Q: What does PBEsol give for NiRhVTa5 (No. 1) (P1 order with 58% unlike pairs)?
A: The mean atomic volume is 15.8 Å3/atom.

Q: What does r2SCAN+U give for Mn4NiO8 (No. 12)?
A: The E_above_hull is 61 meV per atom and the D_calc is 4.63 g/cm3.

Q: What does r2SCAN+rVV10 give for Ge3SCl4 (No. 9)?
A: The principal component of the electric field gradient at the sulfur site is -11.0 ×10²¹ V/m², the η_Q(S) is 0.33, the magnitude of e²qQ/h at the S site is 18.5 MHz and the max. NQR freq. (S) is 9.41 MHz.

Q: What does PBEsol with the coupling to phonons give for Sc5S4Cl2 (No. 164)?
A: The Sommerfeld coefficient is 23.87 mJ/(mol K²).